Computed values

Compound	Symmetry	Method	Remark	Result
HfTaPt4	Cmmm	TM	-	unit cell volume (Z = 2) 196.4 Å³
intermetallic BaMgPd$_{2}$Cd$_{2}$	P-3m1	DFT-r2SCAN	-	unit cell volume 145.2 Å³; number of atoms in the cell 6
SnInI$_{2}$Br	Cm	DFT (LDA)	doubtful: it relaxed to a cell whose proportions differ from the given one's by over 8%	unit cell volume (Z = 4) 707.2 Å³; volume per atom 35.36 Å³
AlV$_{2}$C MAX phase	P6$_{3}$/mmc	revTPSS	-	unit cell volume (8 atoms) 94.08 Å³
Al$_{4}$PAs$_{3}$	Pc	r²SCAN+rVV10	-	unit cell volume 353.8 Å³; number of formula units Z 2; volume per atom 22.11 Å³
KGd4H3Br8	Pmm2	DFT-r2SCAN	-	unit cell volume (16 atoms) 457.1 Å³
silver niobium oxide (AgNb$_{2}$O$_{6}$)	Pbcn	DFT-r2SCAN	-	unit cell volume 445.7 Å³; number of atoms in the cell 36
In$_{2}$PAs	P3m1	SevenNet-0 (machine-learned potential)	-	unit cell volume 222.7 Å³; number of formula units Z 2
Ga$_{2}$Hg$_{3}$Te$_{5}$Br$_{2}$	Amm2	r²SCAN+rVV10	-	unit cell volume (Z = 2) 784.8 Å³; volume per atom 32.70 Å³
yttrium copper phosphide (Y$_{2}$CuP$_{2}$)	P6$_{3}$/mmc	DFT-r2SCAN	-	unit cell volume 194.2 Å³; number of formula units Z 2; volume per atom 19.42 Å³
tin tungsten oxide (SnWO$_{5}$)	Pmn2$_{1}$	SevenNet-0 (machine-learned potential)	-	unit cell volume (Z = 2) 205.0 Å³
NaLi2Sc5W10Mo2	P4mm	DFT-r2SCAN	-	unit cell volume (Z = 1) 386.4 Å³; volume per atom 19.32 Å³
In$_{6}$Si$_{2}$O$_{7}$	P-3	DFT-r2SCAN	-	unit cell volume (30 atoms) 580.2 Å³; volume per atom 19.34 Å³
intermetallic W$_{6}$CoCu	Pm-3	EAM (force field)	-	unit cell volume (8 atoms) 125.5 Å³
InGa$_{3}$As$_{2}$Bi$_{2}$	Pmm2	DFT-r2SCAN	-	unit cell volume 228.8 Å³; number of formula units Z 1
GdCsGeSe$_{4}$	P2$_{1}$2$_{1}$2$_{1}$	PBE+U	-	unit cell volume (Z = 4) 923.4 Å³
GaScN2	P3m1	MACE-MPA-0 (machine-learned potential)	-	unit cell volume (8 atoms) 104.6 Å³
V$_{2}$NaO$_{5}$F	I2$_{1}$2$_{1}$2$_{1}$	DFT-r2SCAN	-	unit cell volume 496.1 Å³; number of formula units Z 4
intermetallic GdFe$_{4}$Ga$_{2}$Al$_{6}$	Immm	DFT-r2SCAN	-	unit cell volume 380.1 Å³; number of atoms in the cell 26; volume per atom 14.62 Å³
samarium platinum germanide (Sm$_{2}$Pt$_{3}$Ge$_{5}$)	Ibam	DFT-r2SCAN	-	unit cell volume 755.6 Å³; number of atoms in the cell 40; volume per atom 18.89 Å³
Pd$_{6}$Ba$_{2}$SiAs	R-3m	DFT-r2SCAN	-	unit cell volume (hexagonal axes, 30 atoms) 640.4 Å³
calcium copper phosphide (CaCu$_{2}$P$_{4}$)	I4/mmm	DFT-PBEsol	-	unit cell volume 246.1 Å³; number of atoms in the cell 14
LiCo3Ga4	Pmmm	DFT-r2SCAN	-	unit cell volume (Z = 1) 96.96 Å³
intermetallic Ti$_{3}$Al$_{5}$	Pmm2	DFT-r2SCAN	-	unit cell volume 130.0 Å³; number of formula units Z 1
intermetallic FeCo$_{2}$Pd	P-6m2	DFT-PBEsol	-	unit cell volume (4 atoms) 47.30 Å³
potassium sodium chloride (K$_{7}$Na$_{3}$Cl$_{10}$)	R-3m	DFT-r2SCAN	-	unit cell volume (hexagonal axes) 1694 Å³; number of atoms in the cell 60
intermetallic TiNb$_{5}$	C2/m	PET-OMat-S (machine-learned potential)	-	unit cell volume 217.3 Å³; number of formula units Z 2; volume per atom 18.11 Å³
yttrium titanium nickel germanide (Y$_{2}$TiNi$_{4}$Ge$_{3}$)	P-4m2	DFT-r2SCAN	-	unit cell volume 159.9 Å³; number of atoms in the cell 10
In5CuSe6S2	R3m	DFT-r2SCAN	-	unit cell volume (hexagonal axes, 42 atoms) 1035 Å³; volume per atom 24.63 Å³
Cs2PdSe2	Immm	r²SCAN+rVV10	-	unit cell volume 317.0 Å³; number of formula units Z 2
strontium rhodium germanide (SrRh$_{6}$Ge$_{4}$)	P-6m2	DFT-r2SCAN	-	unit cell volume (11 atoms) 172.9 Å³
ZnMgSeTe	Pmm2	LAK	-	unit cell volume 114.5 Å³; number of formula units Z 1